* NaPuS2 (sodium plutonium sulfide) (R-3m): r2SCAN net magnetic moment 5.0 μB/formula unit
* MnRh2S4 (Fd-3m): r2SCAN net magnetic moment 0.00 μB/formula unit
* Co16MoO4(TeO6)4(TeO3)3 (P1): r2SCAN+U+rVV10 net magnetic moment 24.00 μB/formula unit
* MnFe3Pt4Ni5 (Cm): PBEsol (remark: another spin order may be lower) net magnetic moment 16.69 μB/formula unit
* Nb11N14 (niobium nitride) (P3_1): r2SCAN net magnetic moment 0.00 μB/formula unit
* FeNiCu2 (Pmm2): r2SCAN net magnetic moment 0.00 μB/formula unit
* Li5Hf3Se8 (lithium hafnium selenide) (P4_332): r2SCAN+rVV10 net magnetic moment 0.00 μB/formula unit
* SrSe3 (strontium selenide) (P-42_1m): r2SCAN net magnetic moment 0.00 μB/formula unit
* CaSc2Ni intermetallic (Pmc2_1): r2SCAN net magnetic moment 0.06 μB/formula unit
* Li4Zr3O8 (lithium zirconium oxide) (P2/c): r2SCAN net magnetic moment 0.00 μB/formula unit
* ScAsTe (Pnma): r2SCAN+rVV10 net magnetic moment 0.00 μB/formula unit
* Cr2Rh3 intermetallic (I4/mmm): TM (remark: other calculations of this phase find no net moment) net magnetic moment 4.74 μB/formula unit
* spinel cadmium aluminate: PBE net magnetic moment 0.00 μB/formula unit
* Al(C2N3)(CN2) (Cmcm): r2SCAN+rVV10 net magnetic moment 0.00 μB/formula unit
* Co2FeSi (cobalt iron silicide) (Pm-3m): r2SCAN (remark: another spin order may be lower) net magnetic moment 5.77 μB/formula unit
* PrHfF7 (P21): r2SCAN (remark: 4f moments left out) net magnetic moment 0.00 μB/formula unit
* Cd5TeS4 (I-4m2): HSE06 net magnetic moment 0.00 μB/formula unit
* Tl2ZrSe3 (thallium zirconium selenide) (P2_1/m): r2SCAN net magnetic moment 0.00 μB/formula unit
* C15 UIr2: PBE net magnetic moment 0.00 μB/formula unit
* Mn3Fe3Ga2 (P-4m2): r2SCAN net magnetic moment 7.35 μB/formula unit
* vanadium dioxide (Fm-3m): SCAN+rVV10 (remark: another spin order may be lower) net magnetic moment 1.00 μB/formula unit
* Cs2LiTbCl6 (cesium lithium terbium chloride) (Fm-3m): r2SCAN (remark: 4f moments left out) net magnetic moment 0.00 μB/formula unit
* Cr3GaC (chromium gallium carbide) (Pm-3m): r2SCAN net magnetic moment 7.38 μB/formula unit
* AlZr2Se6 (aluminum zirconium selenide) (P2_1/m): r2SCAN+rVV10 net magnetic moment 0.00 μB/formula unit